Crystal & Space group & Method & Remark & Net magnetic moment [μB per formula unit] \\
\hline
Zr2TaNb & Cmmm, #65 & r2SCAN meta-GGA & - & 0.00 \\
HgTaS2 & Pmc2_1, #26 & r2SCAN+rVV10 & - & 0.00 \\
CrCoSi & Pnma, #62 & r2SCAN meta-GGA & - & 0.00 \\
YbBe2As2 & P-3m1, #164 & r2SCAN meta-GGA & - & 0.00 \\
Ge4Te3S & R3m & r2SCAN meta-GGA & - & 0.00 \\
K35F39 & P2/m, #10 & r2SCAN meta-GGA & - & 0.00 \\
V36Rh17PdC18 & P-6m2, #187 & r2SCAN meta-GGA & - & 0.00 \\
Ni7GaAs2 & I4/mmm, #139 & r2SCAN meta-GGA & - & 0.00 \\
TaMn3Pt12 & P4/mmm, #123 & r2SCAN meta-GGA & the magnetic order is undecided & 14.20 \\
Mg5Se4S & R-3m, #166 & r2SCAN+rVV10 & - & 0.00 \\
spinel ZnSc2Se4 & - & r2SCAN meta-GGA & - & 0.00 \\
Na2CoSnO4 & C2/m, #12 & DFT (PBEsol) & another spin order may be lower & 3.00 \\
Cs2TeSe2S2 & C2/m, #12 & r2SCAN+rVV10 & - & 0.00 \\
Li6Sn8SbBr24 & C2/c, #15 & HSEsol & the magnetic order is undecided & 0.00 \\
Fe2Co3Ni3 & P4mm, #99 & LAK & another spin order may be lower & 13.28 \\
NbNi6IrPt3ZnAl8 & Imm2, #44 & DFT (PBEsol) & - & 0.00 \\
L12 Fe3Ni & - & r2SCAN meta-GGA & - & 8.71 \\
Na2SrNpBr8 & P2/m, #10 & r2SCAN+rVV10 & - & 3.0 \\
ScGe4Te2 & P-3m1, #164 & r2SCAN meta-GGA & - & 0.00 \\
Gd3BiO3 & C2/m & r2SCAN meta-GGA & - & 0.00 \\
SrTlPb & P6_3/mmc, #194 & r2SCAN meta-GGA & - & 0.00 \\
Cs2SrMnBr6 & P-3m1, #164 & r2SCAN meta-GGA & other calculations of this phase find no net moment & 5.0 \\
neodymium orthoferrite (NdFeO3) & - & r2SCAN+U & 4f moments left out & 0.00 \\
Hf2ZrVSe8 & P-3m1, #164 & DFT-LDA & another spin order may be lower & 1.08 \\
Sc2Co5InSi2 & P4/mbm, #127 & r2SCAN meta-GGA & - & 0.00 \\
Cs2Rh4SiAs3 & Amm2, #38 & r2SCAN meta-GGA & - & 0.00 \\
TiCuAu3 & Cm, #8 & r2SCAN meta-GGA & the magnetic order is undecided & 0.00 \\
orthorhombic LiInS2 & - & r2SCAN meta-GGA & - & 0.00 \\
Na3VO4 & P-43m, #215 & r2SCAN meta-GGA & - & 0.00 \\
Cu2In2Se3S & C2 & HSE06 hybrid DFT & - & 0.00 \\
TlIn2GaSe4 & I222 & r2SCAN meta-GGA & - & 0.00 \\
Ru(CN)2 & P-31m, #162 & r2SCAN meta-GGA & - & 0.00 \\